DFT results

GdCo₂B₂ (I4/mmm) by GGA-PBEsol -> spin-resolved plasma frequency (majority channel) 3.2 eV, majority-spin electronic density of states N_↑(EF) 0.17 per eV per atom, λ (majority spin) 0.25, majority-spin transport electron-phonon coupling constant 0.26, Drude plasma energy ħω_p in the minority-spin channel 2.7 eV, minority-spin density of states at the Fermi level 0.16 per eV per atom
BeH₂ (I4̄2d), -3.6% uniaxial strain along [100] by GW (G₀W₀@HSE06) -> calculated smallest direct gap 8.987 eV